Computed values

P63/mmc PdTe(10-10) on Pca21 ZrO2(110); r2SCAN+rVV10 with HSE06 band edges (remark: this method failed a lab check: a barrier's change between two metals on one substrate); Schottky barrier Φn 2.50 eV; Schottky barrier Φp 3.00 eV
Rb₂Pa₂USe₆ (C2/m); DFT-HSE06; calculated Eg (one spin channel) 3.31 eV
BaAl₄O₇ (C2/c); DFT-r2SCAN; ⟨q_Bader⟩(Ba) 1.65 e; ⟨q_Bader⟩(Al) 2.57 e; ⟨q_Bader⟩(O) -1.70 e
FeInGaO4 (Imma); r2SCAN+U; average QTAIM atomic volume of Fe 9.2 Å3; average QTAIM atomic volume of In 11.0 Å3; average QTAIM atomic volume of Ga 9.2 Å3; average QTAIM atomic volume of O 12.9 Å3
CSi₉ (I-4); MS1; formation enthalpy 0.07 eV per atom
Mg₄HfGeO₈ (F-43m); DFT-PBEsol; softest optical mode frequency at q = 0 (negative if unstable) 142.2 cm^-1; mean high-frequency relative permittivity 3.566; orientation-averaged phonon thermal conductivity at 300 K 11.19 W/(m·K); isotropic average of the lattice thermal conductivity tensor at 300 K in the absence of isotopic disorder 11.36 W/(m·K); orientationally averaged refractive index in the long-wavelength limit 1.889; double refraction (ne − no) 0.000
LaCuO₃ (R-3c), uniaxially strained by +1.2% along [0001]; PBEsol+DMFT; largest long-lived d-shell local moment in the paramagnetic state 0.110 μ_B; largest instantaneous d-shell magnetic moment 0.941 μ_B; mass enhancement m*/m 1.316
Ba₂Ca₃Al₃Ge₄ (P-62m); DFT-r2SCAN; Im ε_inter at ħω = 0.5 eV 12; Im ε_inter at ħω = 0.75 eV 2.6; Im ε_inter at ħω = 1 eV 4.6; Im ε_inter at ħω = 1.25 eV 7.5; Im ε_inter at ħω = 1.5 eV 12; Im ε_inter at ħω = 2 eV 10
double perovskite Sr₂FeIrO₆ (C2/m); r2SCAN+U; volume 12.2 Å³/atom
MgZr₆N (P-1), (12-1) face, top layer Zr, then MgZr₄N; DFT-r2SCAN; mean tensile surface stress (τ11 + τ22)/2 1.1 N/m
La₂Ni₄AgP₃ (P-4m2), neutral native Ni interstitial, calculated in a cell of 30 atoms; DFT-r2SCAN; largest host-atom relaxation distance 1.135 angstrom
TcMn₆Os (P-6m2), double counting: fixed, kelvin: 600; PBEsol+DMFT at 600 K with a fixed double counting; magnetic-ion PDOS normalized to the total DOS at the poorer DMFT gap edge (0 when the gap is absent or determined by a wide band) 0.00 %